Calculated properties

r2SCAN with HSE06 band edges gives substitutional potassium on the barium site (K_Ba) in double perovskite barium magnesium tungstate (remark: further charges may be stable) a zero-phonon transition energy for electron capture by the q = 0 defect of 3.53 eV, a reorganization energy for electron capture by the q = 0 defect of 1.18 eV, a ⟨ħω⟩ (e⁻ capture, initial q = 0) of 49 meV, a lower-bound Huang-Rhys factor for capture of an electron by the defect with charge 0 of 24.1, a classical CC-diagram barrier to nonradiative electron trapping by a defect of charge 0 of 1.17 eV and a PL peak position for radiative electron capture by the 0 charge state of 2.35 eV.
r2SCAN+DMFT at 600 K with a fixed double counting gives orthorhombic CaLaNi [Cmcm, No. 63] a DMFT magnetic-ion character of the band-edge states (lesser of the two edge values, 0 if there is no gap or a broad band defines it) of 0.00 %.
r2SCAN predicts that beta-dirubidium carbonate has a r2SCAN band gap without spin-orbit coupling of 3.90 eV.
r2SCAN gives Zr on Si's site next to a vacancy of O in alpha-quartz SiO2 [P3221] a metastable (+/0) CTL above the VBM of 1.96 eV.
PBEsol predicts that tetragonal Rb2NaLiS2 [P-4m2, No. 115] (using the K2NaLiS2 cell parameters) has a theoretical lowest direct band-gap energy E_dir of 3.035 eV.
r2SCAN gives Au3Ge [Pmm2] a zz component of the Ge electric-field-gradient tensor in its principal axis system of 1.13 ×10²¹ V/m², an EFG asymmetry (Ge) of 0.86, a Ge quadrupolar coupling magnitude of 5.34 MHz and a highest pure quadrupole resonance frequency of germanium of 0.835 MHz.
PET-OMat-S (machine-learned potential) predicts that a neutral In vacancy (site 3 of 4) in In7NP6 [Imm2] (28-atom cell, from the pure elements) has a ΔEf of 4.32 eV.
r2SCAN gives monoclinic Sr2PdZnN [P2_1/m, No. 11] an elastic stiffness C44 of 19.9 GPa, an elastic stiffness C55 of 22.4 GPa, an elastic stiffness C66 of 18.5 GPa, an elastic stiffness C15 of -0.4 GPa, an elastic stiffness C25 of -0.1 GPa and an elastic stiffness C35 of 8.2 GPa.
AM05 predicts that tetragonal YIr2GeP [I4mm, No. 107] has a ΔHf of -0.89 eV/atom.
r2SCAN gives Mn2FeAl3 [P4/mmm] a bare plasma frequency ωpl of 3.81 eV, a Fermi-surface rms average of vF of 3.94 ×10⁵ m/s, a ρ·λ of 14.4 ×10⁻¹⁶ Ω m², a smallest intraband plasma frequency of 3.81 eV, a largest intraband plasma frequency of 3.81 eV and a resistivity–mean free path product along the best axis of 14.3 ×10⁻¹⁶ Ω m².
r2SCAN gives trigonal IrAg2CuAl4 [P3m1, No. 156] (+0.5% (0001) biaxial strain) a cell parameter a of 4.246 Å, a c of 8.088 Å, a D_calc of 7.620 g/cm^3, an average nearest-neighbor distance ⟨dNN⟩ of 2.550 Å, a minimum distance from Cu to its nearest neighbors of 2.451 Å and a longest Cu–neighbour distance in the first coordination sphere of 2.888 Å.
vdW-DF-cx gives monoclinic PtSSe [C2/m, No. 12] (+1.2% (100) biaxial strain) a total energy per atom referenced to zero strain of 3.331 meV/atom and an average in-plane stress (tensile positive) of 2.140 GPa.